{"compound": "potassium thiogallate", "space_group": "C2/c", "method": "DFT-r2SCAN", "unit cell volume [Å³]": 1596, "number of atoms in the cell": 64}
{"compound": "NiSbS2Te2", "space_group": "P-6m2", "method": "DFT-PBEsol", "cell volume (6 atoms) [Å³]": 134.4}
{"compound": "LaYZr2O7", "space_group": "Imma", "method": "DFT-PBE", "cell volume [Å³]": 614.2, "number of atoms in the cell": 44}
{"compound": "AgLaCaSe3", "space_group": "P2_1/m", "method": "DFT-HSE06", "unit cell volume (Z = 2) [Å³]": 326.1, "volume per atom [Å³]": 27.17}
{"compound": "GaAlN2", "space_group": "P-4m2", "method": "DFT-PBE", "unit cell volume [Å³]": 91.54, "number of formula units Z": 2}
{"compound": "Fe8Ga2Si", "space_group": "C2/m", "method": "DFT-r2SCAN", "unit-cell volume [Å³]": 265.8, "number of formula units Z": 2, "volume per atom [Å³]": 12.08}
{"compound": "AlTl3", "space_group": "P-6m2", "method": "PET-MAD-S 1.6 (machine-learned potential)", "unit cell volume (4 atoms) [Å³]": 109.3}
{"compound": "InAlN2", "space_group": "P-6m2", "method": "DFT (LDA)", "volume of the unit cell [Å³]": 48.99, "number of formula units Z": 1}